DFT results

With PET-OMat-S+D3(BJ) (machine-learned potential), we obtain for In$_{2}$AlP$_{2}$As (space group No. 44) a unit cell volume (12 atoms) of 293.8 Å³ and a volume per atom of 24.48 Å³.

Calculations on Sc$_{3}$ZrP$_{4}$ (space group No. 65) with DFT (r2SCAN) yield a unit cell volume (16 atoms) of 298.6 Å³.

Calculations on Y$_{2}$VO$_{5}$ (space group No. 15) with r²SCAN+U yield a unit cell volume of 898.6 Å³ and a number of formula units Z of 8.

Calculations on Sr$_{2}$Zn$_{4}$GaSnGe$_{2}$ (space group No. 38) with PET-OMAD-S (machine-learned potential) yield a unit cell volume of 413.4 Å³, a number of atoms in the cell of 20 and a volume per atom of 20.67 Å³.

Calculations on CsZn2BO3Cl2 (space group R32) with r²SCAN+rVV10 yield a unit cell volume (hexagonal axes) of 612.4 Å³ and a number of formula units Z of 3.

Calculations on Nb$_{4}$Ni$_{3}$Pt (space group No. 42) with DFT-PBEsol yield a unit cell volume (Z = 4) of 461.1 Å³.

Calculations on Hg$_{3}$Se$_{2}$Te (space group No. 21) with PET-OMAD-S+D3(BJ) (machine-learned potential) yield a unit cell volume (24 atoms) of 711.4 Å³.

With DFT-PBEsol, we obtain for lanthanum yttrium oxide (space group No. 156) a unit cell volume of 73.12 Å³ and a number of atoms in the cell of 5.